Computed values

Within DFT (LDA), Cd2SSe [P3m1, trigonal] (uniaxial strain ∥ [0001]: +1.5%) is found to have a lowest q = 0 optical phonon frequency ν_opt (minus sign if imaginary) of 39.91 cm⁻¹.

Within DFT-PBEsol, BiY2CaPo2 [P-3m1, trigonal] is found to have a room-temperature resistivity of 30.9 uOhm cm.

GeSbTe3 [R-3] was studied in DFT-HSE06, where its calculated lowest direct bandgap equals 0.61 eV.

TiSrCl6 [R3, rhombohedral] was studied in r²SCAN+rVV10, where its mass per unit volume equals 2.70 g/cm^3 and its crystal binding energy relative to isolated atoms equals 4.08 eV/atom.